PtNi3Zr4 (Pmm2)
functional: r²SCAN
average QTAIM charge of Zr: 1.54 e
average QTAIM charge of Ni: -1.40 e
average QTAIM charge of Pt: -1.97 e

RuBr2Cl2 (Cmmm)
functional: r²SCAN+rVV10
average QTAIM charge of Ru: 1.19 e
average QTAIM charge of Br: -0.20 e
average QTAIM charge of Cl: -0.39 e

La4Rh3 (R-3m)
functional: r²SCAN
average QTAIM charge of La: 1.24 e
average QTAIM charge of Rh: -1.65 e

Zn3Pt12W (P4/mmm)
functional: r²SCAN
average QTAIM charge of W: 1.46 e
average QTAIM charge of Pt: -0.32 e
average QTAIM charge of Zn: 0.79 e

Y2NBr2Cl (C2/m)
functional: r²SCAN+rVV10
average QTAIM charge of Y: 2.04 e
average QTAIM charge of N: -1.85 e
average QTAIM charge of Br: -0.72 e
average QTAIM charge of Cl: -0.78 e

Ga5Rh3La2 (Ibam)
functional: r²SCAN
average QTAIM charge of La: 1.53 e
average QTAIM charge of Rh: -0.99 e
average QTAIM charge of Ga: -0.02 e

Cr3Ca5O13 (P1)
functional: r²SCAN+U
average QTAIM charge of Ca: 1.62 e
average QTAIM charge of Cr: 2.11 e
average QTAIM charge of O: -1.11 e

N (R-3c)
functional: r²SCAN+rVV10
average QTAIM charge of N: 0.00 e

RuFeBaAs2 (I-4m2)
functional: r²SCAN
average QTAIM charge of Ba: 1.31 e
average QTAIM charge of Fe: 0.54 e
average QTAIM charge of Ru: -0.23 e
average QTAIM charge of As: -0.81 e

V5W3O20 (P-1)
functional: r²SCAN+U
average QTAIM charge of V: 2.25 e
average QTAIM charge of W: 3.18 e
average QTAIM charge of O: -1.04 e

AuCuK2Br6 (I4/mmm)
functional: r²SCAN+rVV10
average QTAIM charge of K: 0.89 e
average QTAIM charge of Cu: 0.68 e
average QTAIM charge of Au: 0.47 e
average QTAIM charge of Br: -0.49 e

Al2BaO4 (P212121)
functional: r²SCAN
average QTAIM charge of Ba: 1.64 e
average QTAIM charge of Al: 2.56 e
average QTAIM charge of O: -1.69 e

IrZn2BiO8 (Cmmm)
functional: r²SCAN
average QTAIM charge of Bi: 2.54 e
average QTAIM charge of Zn: 1.46 e
average QTAIM charge of Ir: 2.42 e
average QTAIM charge of O: -0.99 e

GaLa4SeS2 (P2/m)
functional: r²SCAN+rVV10
average QTAIM charge of La: 1.54 e
average QTAIM charge of Ga: -1.69 e
average QTAIM charge of Se: -1.45 e
average QTAIM charge of S: -1.51 e

AlPdAg2F6 (P-1)
functional: r²SCAN
average QTAIM charge of Ag: 0.74 e
average QTAIM charge of Pd: 0.80 e
average QTAIM charge of Al: 2.64 e
average QTAIM charge of F: -0.82 e

YCsTeSe (R3m)
functional: r²SCAN+rVV10
average QTAIM charge of Cs: 0.76 e
average QTAIM charge of Y: 1.93 e
average QTAIM charge of Te: -1.30 e
average QTAIM charge of Se: -1.39 e

SnAg2TeSe2 (Cmc21)
functional: r²SCAN+rVV10
average QTAIM charge of Ag: 0.29 e
average QTAIM charge of Sn: 1.06 e
average QTAIM charge of Te: -0.38 e
average QTAIM charge of Se: -0.63 e

Ti3Rh4Al8 (Fm-3m)
functional: r²SCAN
average QTAIM charge of Ti: 1.30 e
average QTAIM charge of Rh: -4.12 e
average QTAIM charge of Al: 1.57 e

InCuPdBa (R3m)
functional: r²SCAN
average QTAIM charge of Ba: 1.24 e
average QTAIM charge of Pd: -0.94 e
average QTAIM charge of Cu: -0.35 e
average QTAIM charge of In: 0.05 e

InZn2Au2Ba (P-3m1)
functional: r²SCAN
average QTAIM charge of Ba: 1.32 e
average QTAIM charge of Au: -1.09 e
average QTAIM charge of Zn: 0.17 e
average QTAIM charge of In: 0.52 e

Rb2MgSnF6 (Fm-3m)
functional: r²SCAN
average QTAIM charge of Rb: 0.90 e
average QTAIM charge of Mg: 1.79 e
average QTAIM charge of Sn: 1.65 e
average QTAIM charge of F: -0.87 e

Suzuki-type MgNa6Br8
functional: r²SCAN+rVV10
average QTAIM charge of Na: 0.87 e
average QTAIM charge of Mg: 1.72 e
average QTAIM charge of Br: -0.87 e

Hf2Co12Si7 (P-6)
functional: r²SCAN
average QTAIM charge of Hf: 1.81 e
average QTAIM charge of Co: -0.46 e
average QTAIM charge of Si: 0.28 e

Zr3Co2Ga3 (Cmcm)
functional: r²SCAN
average QTAIM charge of Zr: 1.48 e
average QTAIM charge of Co: -0.99 e
average QTAIM charge of Ga: -0.83 e